Computed values

crystal; symmetry; theory; remark; result
La3Sb2Te; P-3m1, #164; DFT-r2SCAN; -; cell volume V (6 atoms) 210.0 Å³
ordered In0.75Al0.25Bi; P3m1, #156; RPBE; -; cell volume V (8 atoms) 321.1 Å³
AgFe2GaTe4; Aem2; DFT-PBEsol; not the ground state; "cell volume V (32 atoms) 881.5 Å³; volume per atom 27.55 Å³"
RhScAs; Pnma, #62; DFT-r2SCAN; -; "cell volume V (Z = 4) 196.6 Å³; volume per atom 16.38 Å³"
InGd3O6; Ia-3, #206; DFT-r2SCAN; -; cell volume V (Z = 8) 1209 Å³
ferroelectric LiNbO3; R3c; SevenNet-l3i5 (machine-learned potential); -; cell volume V (hexagonal axes, Z = 6) 333.5 Å³
AlGe5Bi2; P1, #1; r2SCAN+rVV10; -; "cell volume V 1978 Å³; number of atoms in the cell 80"
ordered Si0.375Ge0.625; Pmm2, #25; GFN1-xTB (tight binding); -; "cell volume V 187.3 Å³; number of atoms in the cell 8"
Ga2CuHf; Cmcm, #63; r2SCAN+SOC; -; cell volume V (16 atoms) 250.0 Å³
WMo2H3; Cmcm, #63; MACE-MPA-0 (machine-learned potential); -; "cell volume V 211.1 Å³; number of atoms in the cell 24"
PrNi; Cmcm; PBE0; -; cell volume V (8 atoms) 178.8 Å³
TiVNb2O8; Immm; DFT-r2SCAN; -; "cell volume V 266.4 Å³; number of atoms in the cell 24"
ordered SnS0.5Se0.5; Amm2, #38; DFT (LDA); -; cell volume V (8 atoms) 193.7 Å³
BaHI; P4/nmm, #129; DFT-PBE; -; "cell volume V (Z = 2) 177.2 Å³; volume per atom 29.53 Å³"
WBiK5O4; R-3m, #166; DFT-r2SCAN; -; cell volume V (hexagonal axes, Z = 6) 1740 Å³
Sn3Co3As4; P2_1/c, #14; r2SCAN+rVV10; -; cell volume V (40 atoms) 707.6 Å³
C12H12F4CuN2; P-1, #2; r2SCAN+D3(BJ); -; "cell volume V 280.4 Å³; number of formula units Z 1; volume per atom 9.044 Å³"
In2AlAs3; Pm; PET-OMat-S (machine-learned potential); -; cell volume V (12 atoms) 329.0 Å³
Pb4SSe2Te; P3m1, #156; DFT-PBEsol; -; cell volume V (8 atoms) 288.6 Å³
Pb3Sc; Pm-3m, #221; DFT-r2SCAN; -; "cell volume V 109.4 Å³; number of formula units Z 1"
NOF; P212121; r2SCAN+D3(BJ); doubtful: it relaxed to a cell whose proportions differ from the given one's by over 8%; "cell volume V 168.3 Å³; number of atoms in the cell 12; volume per atom 14.02 Å³"
WSTe; R3m; PBE+D3(BJ); -; "cell volume V (hexagonal axes) 183.1 Å³; number of formula units Z 3"
LuSbO4; I4_1/a, #88; DFT-HSE06; -; "cell volume V 291.1 Å³; number of atoms in the cell 24; volume per atom 12.13 Å³"
FeCrB8; P2_1, #4; DFT-PBE; -; "cell volume V 146.0 Å³; number of atoms in the cell 20"